EAM (force field) run on Fe₆PtPd (Fm-3m, #225), +1.5% strain along [001], no Poisson relaxation finished: strain-induced change in total energy = 1.447 meV per atom, uniaxial stress (+ tensile, − compressive) = 2.523 GPa
r2SCAN+rVV10 run on RbHg2AlSe4 (I222) finished: electron effective mass along [100] = 0.17 m_e, electron effective mass along b = 0.28 m_e, m_e*[001] = 0.40 m_e
DFT (r2SCAN) run on Ba₂Pd₆AgGe (C2/m, #12) finished: reflectivity for light of wavelength 450 nm = 51 %, reflectivity for light of wavelength 550 nm = 51 %, reflectivity for light of wavelength 633 nm = 51 %, reflectivity for light of wavelength 650 nm = 51 %
DFT (r2SCAN) run on BaCaPuO6 (P-31c) finished: E_f = -2.61 eV atom⁻¹